First-principles data

Pa2OBr8 [Immm, No. 71] by r²SCAN+rVV10 => unit cell volume 816.0 Å³, number of atoms in the cell 22